Calculated properties

orthorhombic Pt4PaY (Cmcm) by r²SCAN → unit cell volume (24 atoms) 467.5 Å³, volume per atom 19.48 Å³